Simulation summary

MgAl2SiN4 (I-42m), Si vacancy
functional: r2SCAN with HSE06 band edges
remark: further charges may be stable
luminescence band width at 300 K for capture of an electron by the defect with charge +2: 0.60 eV

tin(II) methylphosphonate (CH3O3PSn) (P21/c, #14)
functional: hybrid DFT (HSE06)
calculated band-gap energy: 4.90 eV